Compound; Symmetry; Theory; Result
ScRuNOF6; Ima2; optB86b-vdW; "volume of the unit cell 648.0 Å³; number of formula units Z 4; volume per atom 16.20 Å³"
SnReS2Se2; P-6m2; rVV10; "volume of the unit cell 133.7 Å³; number of atoms in the cell 6"
HfTiCN; P2/m; PET-OMat-S (machine-learned potential); "volume of the unit cell 88.28 Å³; number of formula units Z 2; volume per atom 11.03 Å³"
CuPt-ordered Ga2AsSb; R3m; DFT (PBE); "volume of the unit cell (hexagonal axes) 323.6 Å³; number of formula units Z 3"
HgSc2Se4; P-42m; PET-OMat-S (machine-learned potential); "volume of the unit cell (7 atoms) 213.9 Å³; volume per atom 30.55 Å³"
CaCu5-type LaCu5; P6/mmm; DFT (PBEsol); "volume of the unit cell 90.44 Å³; number of atoms in the cell 6; volume per atom 15.07 Å³"
PtZn2Cu; Cmmm; MS-PBEl; volume of the unit cell (Z = 2) 107.5 Å³
Cu2CdSiTe4; Pmn2_1; r2SCAN meta-GGA; volume of the unit cell (Z = 2) 448.4 Å³
InAlTeO6; R3; HSE06 hybrid DFT; "volume of the unit cell (hexagonal axes) 319.7 Å³; number of formula units Z 3; volume per atom 11.84 Å³"
Ca2Co2SiN; Immm; MACE-MPA-0 (machine-learned potential); "volume of the unit cell 195.1 Å³; number of formula units Z 2; volume per atom 16.26 Å³"
ZrPtGe; P21/m; DFT (PBEsol); volume of the unit cell (6 atoms) 103.0 Å³
PtAu2; P-3m1; r2SCAN meta-GGA; volume of the unit cell (3 atoms) 49.98 Å³
RuIn3; P4_2/mnm; B3LYP; "volume of the unit cell 376.3 Å³; number of atoms in the cell 16"
AlP; Cmc21; PET-OMat-S (machine-learned potential); volume of the unit cell (8 atoms) 167.1 Å³
TiWO5; Pmn2_1; DFT (PBE); "volume of the unit cell 189.7 Å³; number of formula units Z 2; volume per atom 13.55 Å³"
SiGe7; Cm; Tersoff (force field); "volume of the unit cell (16 atoms) 356.4 Å³; volume per atom 22.28 Å³"